Computed values

r2SCAN+rVV10 predicts that Al0.74Lu0.26Ox glass (remark: a learned potential made the glass) has a mass density of 5.068 g/cc, a modulus of elasticity of 140.138 GPa, an average cation coordination of 5.025, a bond length (mean) of 1.952 Å and an energy of formation ΔEf of -3.365 eV/atom.
r2SCAN meta-GGA predicts that Rb2K2Zn2SnSi (space group Amm2, #38) has a ρ of 3.125 g/cc, an average nearest-neighbor distance of 3.006 Å, a cell parameter a of 6.428 Å, a lattice constant b of 10.92 Å, a c-axis length of 7.974 Å and an average of the 2 shortest interatomic distances from the Zn site of 2.465 Å.
r2SCAN meta-GGA predicts that Ir2Ga2Ge (space group P-3m1, #164) has a ρ of 12.52 g/cc, a cohesive energy Ec of 5.09 eV/atom and a N(EF) of 0.411 per eV per atom.
r2SCAN meta-GGA predicts that Ba2Pd4GaSb3 (space group P-4m2, #115) has a ρ of 7.95 g/cc.